Calculated properties

Ca<sub>5</sub>Ga<sub>2</sub>Sb<sub>6</sub> (Pbam), Ge atom occupying a Sb lattice site, Wyckoff position 4h (0.02, 0.4, 0.5), at the chemical potential limit most favourable to the defect | r²SCAN+rVV10 with HSE06 band edges (remark: further charges may be stable) | formation energy with the Fermi level at midgap 0.26 eV
LuBiO3 (C2/c), interstitial H, in the growth that favours it most | r²SCAN with HSE06 band edges | formation energy with the Fermi level at midgap 0.39 eV
ZrCuSiAs-type LaZnAsO (P4/nmm), Zn vacancy, in the growth that favours it most | r²SCAN with HSE06 band edges | formation energy with the Fermi level at midgap 0.16 eV
K<sub>2</sub>LiGaF<sub>6</sub> (Fm-3m), Ga vacancy, in the growth limit that most favours this defect | r²SCAN with HSE06 band edges | formation energy with the Fermi level at midgap -0.28 eV
Ba<sub>2</sub>MgAs<sub>2</sub> (Cmc2<sub>1</sub>), Co atom occupying a Mg lattice site, in the growth limit that most favours this defect | r²SCAN+rVV10 with HSE06 band edges | formation energy with the Fermi level at midgap 1.23 eV
breyite (CaSiO<sub>3</sub>), F atom occupying an O lattice site, Wyckoff position 2i (0.45, 0.69, 0.86), at the chemical potential limit that most favours the defect | r²SCAN with HSE06 band edges | formation energy with the Fermi level at midgap 1.32 eV
Ba<sub>2</sub>InSbSe<sub>5</sub> (Cmc2<sub>1</sub>), Sn atom occupying a Sb lattice site, in the growth limit that most favours this defect | r²SCAN+rVV10 with HSE06 band edges (remark: further charges may be stable; By its imaginary polar vibration the perfect crystal would distort at 0 K, and these numbers are for the undistorted form) | formation energy with the Fermi level at midgap 0.14 eV
Zn<sub>7</sub>P<sub>10</sub> (Fdd2), Si atom occupying a P lattice site, 16b position, fractional coordinates 0.05, 0.37, 0.6, optimal growth conditions for forming the defect | r²SCAN with HSE06 band edges | formation energy with the Fermi level at midgap 0.93 eV
schafarzikite-type ZnSb<sub>2</sub>O<sub>4</sub>, O vacancy, Wyckoff position 8h (0.14, 0.4, 0), at the chemical potential limit most favourable to the defect | r²SCAN with HSE06 band edges (remark: further charges may be stable) | formation energy with the Fermi level at midgap 1.01 eV
Cd3BeTe4 (I-42m), Ni on Cd's site, site 2a at 0 0 0, in the growth that favours it most | r²SCAN+rVV10 with HSE06 band edges | formation energy with the Fermi level at midgap 0.90 eV
LiInMo<sub>3</sub>O<sub>8</sub> (P3m1), Mo vacancy, in the growth limit that most favours this defect | r²SCAN with HSE06 band edges | formation energy with the Fermi level at midgap 2.09 eV
InSbO4 (P21/c), interstitial H, in the growth that favours it most | r²SCAN with HSE06 band edges | formation energy with the Fermi level at midgap -0.77 eV
Sr<sub>2</sub>MgWO<sub>6</sub> (I4/m), H interstitial defect, in the growth limit that most favours this defect | r²SCAN with HSE06 band edges (remark: further charges may be stable) | formation energy with the Fermi level at midgap 0.66 eV
ZnInGeAs<sub>3</sub> (Cm), O atom occupying an As lattice site, 2a site (0.83, 0, 0.6), most favorable growth conditions for the defect | r²SCAN+rVV10 with HSE06 band edges | formation energy with the Fermi level at midgap 1.66 eV
Zr<sub>2</sub>Pt<sub>2</sub>GaBi (I-42d), Bi vacancy, in the growth limit that most favours this defect | r²SCAN with HSE06 band edges (remark: further charges may be stable) | formation energy with the Fermi level at midgap 3.32 eV
Y<sub>2</sub>ScN<sub>3</sub> (Immm), N vacancy, Wyckoff site 4j, x = 0.5, y = 0, z = 0.16, optimal growth conditions for forming the defect | r²SCAN with HSE06 band edges (remark: further charges may be stable; By its imaginary polar vibration the perfect crystal would distort at 0 K, and these numbers are for the undistorted form; Its formation energy is below zero at every Fermi level, so either the crystal takes up this defect in bulk, or a competing phase that would limit it isn't listed) | formation energy with the Fermi level at midgap -1.76 eV
InP, Si atom occupying an In lattice site, in the growth limit that most favours this defect | r²SCAN+rVV10 with HSE06 band edges (remark: further charges may be stable) | formation energy with the Fermi level at midgap 0.15 eV
LaPS (Pnma), P vacancy, in the growth that favours it most | r²SCAN with HSE06 band edges (remark: further charges may be stable) | formation energy with the Fermi level at midgap 1.23 eV
BaLa2O4 (Pnma), interstitial H, in the growth that favours it most | r²SCAN with HSE06 band edges (remark: further charges may be stable) | formation energy with the Fermi level at midgap 0.32 eV
MgCdTeSe (R3m), Cd on the Mg site, in the growth limit that most favours this defect | r²SCAN+rVV10 with HSE06 band edges (remark: Its formation energy is below zero at every Fermi level, so either the crystal takes up this defect in bulk, or a competing phase that would limit it isn't listed) | formation energy with the Fermi level at midgap -0.20 eV
Ag<sub>3</sub>BO<sub>3</sub> (R-3c), Ag vacancy, in equilibrium with the host's decomposition products | r²SCAN with HSE06 band edges (remark: further charges may be stable) | formation energy with the Fermi level at midgap 0.89 eV
alpha-Al2O3 (R-3c), Zr on Al's site, in the growth that favours it most | r²SCAN with HSE06 band edges | formation energy with the Fermi level at midgap 1.48 eV
HgCd<sub>2</sub>Te<sub>3</sub> (Cmc2<sub>1</sub>), Hg on the Cd site, in the growth limit that most favours this defect | r²SCAN+rVV10 with HSE06 band edges | formation energy with the Fermi level at midgap 0.01 eV
Cu2In2SeS3 (C2), Sn on In's site, in the growth that favours it most | r²SCAN with HSE06 band edges | formation energy with the Fermi level at midgap 0.31 eV